First-principles data

CuBe$_{2}$GaSe$_{4}$ (space group I$\bar{4}$2m) / r2SCAN meta-GGA (remark: signs depend on the cell's orientation) / electrons' part of the Pockels coefficient (r63) -0.65 pm/V / electrons' part of the Pockels coefficient (r41) -0.64 pm/V
Al$_{2}$SiS (space group I$\bar{4}$2d) / r2SCAN meta-GGA (remark: signs depend on the cell's orientation) / electrons' part of the Pockels coefficient (r63) 1.69 pm/V / electrons' part of the Pockels coefficient (r41) 1.59 pm/V
TaSeO$_{5}$ (space group P1) / r2SCAN meta-GGA (remark: signs depend on the cell's orientation) / electrons' part of the Pockels coefficient (r22) 1.26 pm/V / electrons' part of the Pockels coefficient (r53) -0.56 pm/V / electrons' part of the Pockels coefficient (r51) 0.53 pm/V / electrons' part of the Pockels coefficient (r11) -0.63 pm/V / electrons' part of the Pockels coefficient (r62) -0.54 pm/V / electrons' part of the Pockels coefficient (r43) 0.29 pm/V
Nd$_{2}$(C$_{3}$H$_{2}$O$_{6}$)$_{3}$·6H$_{2}$O (space group R32) / r²SCAN and r²SCAN+rVV10 (remark: signs depend on the cell's orientation) / electrons' part of the Pockels coefficient (r11) -0.72 pm/V / electrons' part of the Pockels coefficient (r41) 0.00 pm/V